Simulation summary

When WO2F2 (Pmc21) is calculated with r2SCAN+rVV10, the volume per atom is 19.2 Å³/atom. When InGeBr3 (Cmcm) is calculated with r2SCAN+rVV10, the energy above hull (E_hull) is 176 meV atom⁻¹, the cohesive energy of the solid is 2.86 eV atom⁻¹ and the mass density is 4.80 g/cm^3. We ran DFT-r2SCAN on Ga4IrNi3Y2 (P-4m2, tetragonal) and found that its number of electrons in occupied 4s states per Ga atom is 1.2, its mean energy of the filled gallium 4s states measured from the Fermi level is -6.95 eV, its number of electrons in occupied 4p states per Ga atom is 2.4 and its mean energy of the filled gallium 4p states measured from the Fermi level is -3.11 eV. We ran DFT-r2SCAN on NaNp5S8 (I-4) and found that its magnitude of the Np spin magnetic moment with spin-orbit coupling is 3.51 μB.